DFT results

formula, space group, method, remark, result
hexagonal Co3N, -, HISS, doubtful: the cell isn't fully relaxed, cell volume V 86.65 Å³; number of atoms in the cell 8
Ru2ZnP, "Cmcm, orthorhombic", r2SCAN, -, cell volume V 216.0 Å³; number of atoms in the cell 16
V6SbTe, Pm-3, r2SCAN, -, cell volume V 117.1 Å³; number of formula units Z 1
BaReOs3Si4, "P2_1/m, monoclinic", r2SCAN, -, cell volume V 296.5 Å³; number of atoms in the cell 18
InBr3, "C2/m, monoclinic", LAK, -, cell volume V 521.8 Å³; number of formula units Z 4; volume per atom 32.61 Å³
AuCu3, "P6_3/mmc, hexagonal", r2SCAN, -, cell volume V 104.1 Å³; number of formula units Z 2
Y3Sc2AlN6, "Cmmm, orthorhombic", r2SCAN, -, cell volume V (24 atoms) 308.9 Å³; volume per atom 12.87 Å³
Zn3Ge5, "R-3m, rhombohedral", r2SCAN, -, "cell volume V (hexagonal axes, Z = 3) 433.5 Å³"
BeAg2TiS4, I-42m, TPSSh, -, cell volume V 326.3 Å³; number of atoms in the cell 16
PdNi2, P-3m1, PBE, -, cell volume V 37.83 Å³; number of formula units Z 1; volume per atom 12.61 Å³
Ta3B2S3, "P3m1, trigonal", r2SCAN, -, cell volume V (Z = 1) 118.4 Å³; volume per atom 14.80 Å³
TiMo5, P2/m, EAM (force field), -, cell volume V (6 atoms) 95.55 Å³; volume per atom 15.92 Å³